- AlTa3C2 MAX phase, absolute temperature 300 K: DFT-r2SCAN median free path of the heat carriers 100 nm, median v_g (heat carriers) 2.2 km/s, median τ_ph (heat carriers) 50 ps